First-principles data

At the hybrid DFT (HSE06) level, interstitial Sr in orthorhombic SrSnO3 [Pnma] (remark: further charges may be stable) shows a double donor level (2+/+) above Ev of 3.46 eV, a double donor level (2+/+) below Ec of 0.08 eV, a donor level (+/0) above Ev of 3.51 eV and a donor level (+/0) below Ec of 0.02 eV.
At the hybrid DFT (HSE06) level, a Liᵢ center in cubic magnesium nitride (Mg₃N₂) [No. 206] shows a donor level (+/0) above Ev of 2.72 eV and a donor level (+/0) below Ec of 0.03 eV.